Calculated properties

crystal; space group; method; Frohlich mass (hole) [m_e]; Frohlich mass (electron) [m_e]
KMgBr2Cl; P2_1/m; r²SCAN; 4.2; 0.36
Ba2MgB2S6; C2/m; r²SCAN; 1.3; 0.77
Na2BeGeCl6; R3; r²SCAN; 6.7; 1.6
ordered In0.25Al0.75P; P-43m; r²SCAN; 0.83; 0.49